| formula | symmetry | theory | result |
|---|---|---|---|
| Y2TiIrSi2 | P-4m2 | r2SCAN | unit cell volume 116.4 Å³; number of atoms in the cell 6 |
| rhombohedral tin molybdenum sulfide SnMoS4 | R3m | rVV10 | unit cell volume (hexagonal axes, 18 atoms) 374.0 Å³ |
| cubic calcium tin selenide Ca3SnSe4 | Pm-3m | PBEsol | unit cell volume (Z = 1) 206.0 Å³ |
| tetragonal Ta-V-Re compound Ta5VRe4 | P4/mmm | PBEsol | unit cell volume 158.1 Å³; number of atoms in the cell 10; volume per atom 15.81 Å³ |
| hexagonal indium mononitride (InN) | P6_3/mmc | LDA | unit cell volume (4 atoms) 50.01 Å³; volume per atom 12.50 Å³ |
| orthorhombic MgZn3Te2SSe | Amm2 | LDA | unit cell volume 396.2 Å³; number of formula units Z 2; volume per atom 24.76 Å³ |
| rhombohedral InGaSeS | R3m | r2SCAN+rVV10 | unit cell volume (hexagonal axes, 12 atoms) 304.7 Å³ |
| Cu | Fm-3m | PBEsol | unit cell volume 45.30 Å³; number of atoms in the cell 4 |